Calculated properties

Crystal & Space group & System & Functional & Remark & Result \\
\hline
glassy Zr33.33O66.67 & - & interstitial O (O_i) & hybrid DFT (HSE06) & this method missed its lab check; a learned potential made the glass; only 3 of 6 sites gave a value; often inside a band & site-to-site standard deviation of the vertical transition level (0 → +1) relative to the valence band maximum 0.04 eV \\
Mn2Co4Sn2C & I4/mmm & - & DFT (r2SCAN) & - & absolute local spin moment on Mn including SOC 3.12 μB; absolute local spin moment on Co including SOC 1.08 μB \\
K2Ho2PaS6 & C2/m & - & r²SCAN+rVV10 & - & CBM effective mass 1.40 m0 \\
CaNi & P6_3/mmc & - & r²SCAN+rVV10 & - & spectral width of the hyperbolic regime 0.00 eV; absorptive part ε2 of the interband dielectric function averaged from 800 to 2500 nm 21 \\
AlB6N4P3 & R3m & - & MACE-MPA-0 (machine-learned potential) & - & formation enthalpy -0.44 eV per atom \\
Ba4Y2Cu5PdO14 & Fmmm & - & hybrid DFT (HSE06) & - & calculated band gap 0.00 eV \\
orthorhombic Si2N2O(100) on a tetragonal ZnF2(101) substrate & - & - & r²SCAN+rVV10 & - & shortest distance across the interface 1.64 Å \\
Ti2NiPd6 & Fmmm & - & DFT (r2SCAN) & - & Ti 3d projected DOS at the Fermi level (states/eV per Ti atom) 0.45; Ni 3d projected DOS at the Fermi level (states/eV per Ni atom) 0.22; Pd 4d projected DOS at the Fermi level (states/eV per Pd atom) 0.14 \\
MgScTiCSn & Pmmm & +2.25% uniaxial strain along [010] & hybrid DFT (HSE06) & - & lowest zone-center optical phonon frequency (negative if imaginary) 121.3 1/cm \\
ScMg5 & Cmmm & - & DFT (r2SCAN) & - & abs. cross section per particle volume (small sphere in water, 400–700 nm) 14 μm²/μm³; abs. cross section per particle volume (small sphere in water, 700–1350 nm) 4.4 μm²/μm³ \\
MgZnS2 & Pna21 & - & DFT (r2SCAN) & - & F_vib including zero-point energy at 50 K 42 meV atom⁻¹; F_vib including zero-point energy at 100 K 40 meV atom⁻¹; F_vib including zero-point energy at 200 K 25 meV atom⁻¹; F_vib including zero-point energy at 298 K 2 meV atom⁻¹; F_vib including zero-point energy at 600 K -112 meV atom⁻¹; F_vib including zero-point energy at 1000 K -322 meV atom⁻¹ \\
TiCo4Ga & F-43m & - & DFT (PBEsol) & - & near-Fermi-level density of states (DOS, window half-width ≈ 0.2 eV) 1.312 states/eV per atom; spin polarization around the Fermi energy -37.94 %; G_Hill 76.68 GPa; polycrystalline Young's modulus (Hill) 201.3 GPa; elastic stiffness coefficient c11 266.3 GPa; elastic stiffness coefficient c12 135.3 GPa \\